{"formula": "Sc-Ni-In compound Sc12Ni5In", "sg": "Immm", "xc": "r²SCAN", "ħω_p [eV]": 1.74, "Fermi-surface rms average of v_F [×10⁵ m/s]": 1.57, "ρλ [×10⁻¹⁶ Ω m²]": 28.4, "minimum plasma frequency [eV]": 1.41, "maximum plasma frequency [eV]": 2.12, "resistivity scaling figure of merit ρλ for the best axis [×10⁻¹⁶ Ω m²]": 21.8}
{"formula": "platinum tin antimonide Pt9Sn2Sb", "sg": "P4/mmm", "xc": "r²SCAN", "ħω_p [eV]": 2.58, "Fermi-surface rms average of v_F [×10⁵ m/s]": 3.89, "ρλ [×10⁻¹⁶ Ω m²]": 30.6, "minimum plasma frequency [eV]": 2.12, "maximum plasma frequency [eV]": 2.78, "resistivity scaling figure of merit ρλ for the best axis [×10⁻¹⁶ Ω m²]": 27.0}
{"formula": "yttrium palladium silicide Y3PdSi3", "sg": "Imm2", "xc": "r²SCAN", "ħω_p [eV]": 2.76, "Fermi-surface rms average of v_F [×10⁵ m/s]": 3.20, "ρλ [×10⁻¹⁶ Ω m²]": 22.1, "minimum plasma frequency [eV]": 1.84, "maximum plasma frequency [eV]": 3.43, "resistivity scaling figure of merit ρλ for the best axis [×10⁻¹⁶ Ω m²]": 15.8}
{"formula": "Sb8Se9", "sg": "R-3m", "xc": "r2SCAN+rVV10", "ħω_p [eV]": 0.39, "Fermi-surface rms average of v_F [×10⁵ m/s]": 2.56, "minimum plasma frequency [eV]": 0.23, "maximum plasma frequency [eV]": 0.44, "resistivity scaling figure of merit ρλ for the best axis [×10⁻¹⁶ Ω m²]": 771}
{"formula": "barium nickel protactinium selenide BaNiPaSe4", "sg": "P21/m", "xc": "r2SCAN+rVV10", "ħω_p [eV]": 1.83, "Fermi-surface rms average of v_F [×10⁵ m/s]": 3.59, "ρλ [×10⁻¹⁶ Ω m²]": 53.5, "minimum plasma frequency [eV]": 0.22, "maximum plasma frequency [eV]": 3.15, "resistivity scaling figure of merit ρλ for the best axis [×10⁻¹⁶ Ω m²]": 18.2}
{"formula": "titanium iridium aluminum carbide Ti3IrAl2C", "sg": "Fd-3m", "xc": "r²SCAN", "ħω_p [eV]": 1.32, "Fermi-surface rms average of v_F [×10⁵ m/s]": 1.33, "ρλ [×10⁻¹⁶ Ω m²]": 42.7}
{"formula": "Pd-Ag-Au compound PdAg4Au5", "sg": "P-1", "xc": "r²SCAN", "ħω_p [eV]": 7.27, "Fermi-surface rms average of v_F [×10⁵ m/s]": 11.2, "ρλ [×10⁻¹⁶ Ω m²]": 10.7, "minimum plasma frequency [eV]": 7.17, "maximum plasma frequency [eV]": 7.34, "resistivity scaling figure of merit ρλ for the best axis [×10⁻¹⁶ Ω m²]": 10.4}
{"formula": "Hf-Ir-Zn compound Hf2IrZn", "sg": "P4/mmm", "xc": "r²SCAN", "ħω_p [eV]": 4.57, "Fermi-surface rms average of v_F [×10⁵ m/s]": 5.39, "ρλ [×10⁻¹⁶ Ω m²]": 13.1, "minimum plasma frequency [eV]": 3.50, "maximum plasma frequency [eV]": 5.03, "resistivity scaling figure of merit ρλ for the best axis [×10⁻¹⁶ Ω m²]": 11.4}